Calculated properties

[DD-r²SCANH] Li₂TaNbO₆ [P1, no. 1]: calculated energy band gap = 6.6 eV
[HSE] Ac₂NiOsO₈ [P-1, no. 2]: calculated energy band gap = 1.1 eV